## rhombohedral lanthanum cobalt boride (LaCo₁₂B₆) (space group R3̄m)
DFT-PBEsol results
cell volume (hexagonal axes, Z = 3): 555.7 Å³
volume per atom: 9.749 Å³

## tetragonal Si₂GeC (space group P4̄m2)
PET-OMat-S (machine-learned potential) results
cell volume: 61.36 Å³
number of atoms in the cell: 4

## orthorhombic barium aluminum silicide (Ba₃Al₂Si₂) (space group Immm)
PET-OMAD-S (machine-learned potential) results
cell volume: 423.0 Å³
number of atoms in the cell: 14

## hexagonal gold antimonide (Au₂Sb) (space group P6₃/mmc)
PET-OMat-S (machine-learned potential) results
cell volume (6 atoms): 134.5 Å³

## cubic intermetallic ZrIr₇ (space group Fm3̄m)
HSEsol results
cell volume (Z = 4): 460.5 Å³
volume per atom: 14.39 Å³

## monoclinic HfGe₃Si₂N₈ (space group C2)
DFT-PBEsol results
cell volume (Z = 2): 310.9 Å³

## monoclinic intermetallic TaW (space group C2/m)
DFT-PBEsol results
cell volume: 198.7 Å³
number of formula units Z: 6

## open-framework Si (Si24)
SCC-DFTB (tight binding) results
cell volume (24 atoms): 527.7 Å³

## hexagonal Hf₅Ge₃B (space group P6₃/mcm)
DFT-PBEsol results
cell volume: 303.8 Å³
number of formula units Z: 2

## C12H16Cl5N2Sb (space group P-1)
r2SCAN+rVV10 results
cell volume: 859.0 Å³
number of formula units Z: 2

## triclinic Sr₁₆PaRuTa₆O₂₄N₈ (space group P1)
DFT (r2SCAN) results
cell volume (Z = 1): 838.9 Å³

## trigonal TiNbCN (space group P3̄m1)
DFT (r2SCAN) results
cell volume (8 atoms): 86.00 Å³
volume per atom: 10.75 Å³

## AgBO2 (space group I-42d)
DFT (LDA) results
cell volume: 143.1 Å³
number of atoms in the cell: 16
volume per atom: 8.944 Å³

## β-Si3N4 (space group P63/m)
PET-MAD-S 1.6 (machine-learned potential) results
cell volume: 145.5 Å³
number of atoms in the cell: 14
volume per atom: 10.39 Å³

## Sc2S3 (space group C2/m)
optB88-vdW results
cell volume: 416.9 Å³
number of atoms in the cell: 20

## hexagonal BiTeF (space group P6₃mc)
DFT-PBEsol results
cell volume: 159.7 Å³
number of atoms in the cell: 6
volume per atom: 26.61 Å³